Pb₂Si₃C₂Ge₃ (space group R3m) was studied in r2SCAN meta-GGA, where its D_calc equals 6.155 g/cc, its mean nearest-neighbour distance equals 2.206 Å, its a equals 3.506 Å, its c equals 56.31 Å and its average Pb-site bond length (first coordination sphere) equals 2.881 Å.
Within r2SCAN meta-GGA, Zr₅Sb₄ (space group P6₃/mcm) is found to have a D_calc of 7.82 g/cc, a formation energy with respect to competing phases of 49 meV/atom, an energy of cohesion of 5.07 eV per atom and a DOS at EF of 0.70 per eV per atom.
monoclinic yttrium borate was studied in r2SCAN meta-GGA, where its D_calc equals 4.50 g/cc, its formation energy with respect to competing phases equals -83 meV/atom and its energy of cohesion equals 7.14 eV per atom.
NbTiTe₄ (space group C2/m) was studied in r2SCAN+D4, where its D_calc equals 6.52 g/cc, its formation energy with respect to competing phases equals 25 meV/atom and its DOS at EF equals 0.57 per eV per atom.
Y₈Ge (space group P6̄2m) was studied in r2SCAN meta-GGA, where its D_calc equals 4.65 g/cc, its energy of cohesion equals 4.31 eV per atom and its DOS at EF equals 0.707 per eV per atom.
Within r2SCAN+D4, GaGeSe (space group R-3m) is found to have a D_calc of 5.07 g/cc.
Cr8Rh (space group I4/mmm) was studied in r2SCAN meta-GGA, where its D_calc equals 7.25 g/cc.
Within r2SCAN+rVV10, amorphous Sn62Zn38 oxide (remark: a learned potential made the glass) is found to have a material density of 6.30 g/cc.